Simulation summary

tetragonal TaGe2 in No. 129
functional: DFT (r2SCAN)
volume of the unit cell: 101.4 Å³
number of formula units Z: 2

CuAu-ordered InGaSb2 in P-4m2
functional: revTPSS
volume of the unit cell: 127.6 Å³
number of formula units Z: 1
volume per atom: 31.91 Å³

LuZrZnCd in I4/mmm
functional: vdW-DF-cx
volume of the unit cell: 331.1 Å³
number of formula units Z: 4
volume per atom: 20.70 Å³

orthorhombic PtCu2Ag in No. 40
functional: DFT-PBEsol
volume of the unit cell (Z = 4): 219.4 Å³

monoclinic ZnNa2GeS3Te in No. 8
functional: DFT-PBEsol
volume of the unit cell: 377.7 Å³
number of formula units Z: 2

tetragonal Al2Cu4La in No. 139
functional: DFT (r2SCAN)
volume of the unit cell (14 atoms): 219.5 Å³

trigonal TiCu2P2 in No. 164
functional: PET-OMAD-S (machine-learned potential)
volume of the unit cell: 69.52 Å³
number of formula units Z: 1

orthorhombic InMgCa3 in No. 63
functional: DFT-PBEsol
volume of the unit cell (20 atoms): 613.5 Å³

FeSe in R-3m
functional: DFT-PBEsol
volume of the unit cell (hexagonal axes, Z = 3): 92.72 Å³

cubic Os6Yb4O19 in No. 197
functional: DFT (r2SCAN)
volume of the unit cell (58 atoms): 708.8 Å³

orthorhombic MgPbSSe in No. 25
functional: DFT-PBEsol
volume of the unit cell (Z = 1): 120.0 Å³

monoclinic HfIn2SiO7 in No. 8
functional: DFT (r2SCAN)
volume of the unit cell (Z = 2): 297.6 Å³
volume per atom: 13.53 Å³

monoclinic Pb3SnCa2Te6 in No. 5
functional: hybrid DFT (HSE06)
volume of the unit cell: 808.6 Å³
number of atoms in the cell: 24

rhombohedral NbLiO3 in No. 161
functional: DFT (r2SCAN)
volume of the unit cell (hexagonal axes, Z = 6): 317.4 Å³

tetragonal VBi2SbO8 in No. 82
functional: hybrid DFT (HSE06)
volume of the unit cell (24 atoms): 316.1 Å³
volume per atom: 13.17 Å³

hexagonal Sr2Zn2GeSn in No. 187
functional: LDA+U
volume of the unit cell: 147.8 Å³
number of atoms in the cell: 6
volume per atom: 24.64 Å³

TaTiIr10 in Pmmm
functional: DFT (r2SCAN)
volume of the unit cell (12 atoms): 174.6 Å³

orthorhombic FeMnCuO4 in No. 74
functional: r²SCAN+U
volume of the unit cell (Z = 4): 293.7 Å³

orthorhombic GaTlLi2Se4 in No. 42
functional: PET-OMAD-S (machine-learned potential)
volume of the unit cell (32 atoms): 787.7 Å³
volume per atom: 24.62 Å³

Li2Ba2In in C2/c
functional: DFT (r2SCAN)
volume of the unit cell (Z = 4): 706.4 Å³

orthorhombic TaW in No. 67
functional: PET-OMAD-S (machine-learned potential)
volume of the unit cell: 132.8 Å³
number of formula units Z: 4

vacancy-ordered double perovskite Cs2TeCl6 in No. 225
functional: DFT-PBEsol
volume of the unit cell: 1138 Å³
number of formula units Z: 4

trigonal CdHgSTe in No. 156
functional: DFT (r2SCAN)
volume of the unit cell: 121.2 Å³
number of formula units Z: 1

rhombohedral Al3LuO6 in No. 146
functional: PET-MAD-S 1.6+D3(BJ) (machine-learned potential)
volume of the unit cell (hexagonal axes, 30 atoms): 282.7 Å³